First-principles data

1. InV4Te8 (F-43m): r2SCAN+rVV10 magnetic moment 0.54 μB/atom
2. MoCr2Si6 (C222): r2SCAN + SOC (remark: The undoped crystal's own electrons and holes change the coefficient by 10 μV/K or more up to 10¹⁹ per cm³ at 600 K and up to 10²⁰ at 900 K, and the second set's often at heavier doping and lower temperature too. Those values hang on the gap, and on giving electrons and holes the same relaxation time. HSE06 gives these bands a gap of 1.10 eV) intrinsic σ/τ at room temperature 0.00074 ×10¹⁸ per Ω m s, intrinsic σ/τ at 600 K 0.14 ×10¹⁸ per Ω m s, intrinsic σ/τ at 900 K 1.0 ×10¹⁸ per Ω m s